Simulation summary

HSE06+SOC predicts that Al<sub>2</sub>As<sub>4</sub>Ca<sub>3</sub> (C2/c, #15) has a undoped Seebeck coefficient (best conducting, 900 K) of 519 μV/K, a undoped Seebeck coefficient (second, 900 K) of 239 μV/K and a undoped Seebeck coefficient (third, 900 K) of 54 μV/K.